Q: What does DFT-r2SCAN give for Ge1 Ir2 Zn1 [P4/mmm]?
A: The volume of the unit cell (Z = 1) is 55.40 Å³.

Q: What does BEEF-vdW give for Ba1 Cl1 Cs2 I3 [Immm]?
A: The volume of the unit cell (Z = 2) is 821.1 Å³.

Task: estimate the PET-MAD-S 1.6 (machine-learned potential) result for Ge3 P2 Pd1 [P1].
Answer: unit-cell volume 224.9 Å³ and number of atoms in the cell 12

Task: estimate the DFT-PBEsol result for Al1 As2 Ga2 Sb1 [Imm2].
Answer: unit cell volume 298.5 Å³ and number of formula units Z 2

Q: What does DFT-r2SCAN give for Co1 Mn2 Po3 [Cmc2_1]?
A: The unit cell volume is 680.9 Å³ and the number of formula units Z is 4.

Task: estimate the DFT-PBEsol result for Cu2 Se3 Sn1 Te1 Zn1 [Cm].
Answer: conventional cell volume (16 atoms) 383.5 Å³

Q: What does DFT (LDA) give for Cd2 Pt3 [C2/m]?
A: The volume of the conventional unit cell (10 atoms) is 160.3 Å³.

Q: What does PBE+D3(BJ) give for Ga1 Na1 S2 [P-6m2] (remark: doubtful)?
A: The unit cell volume (8 atoms) is 191.5 Å³.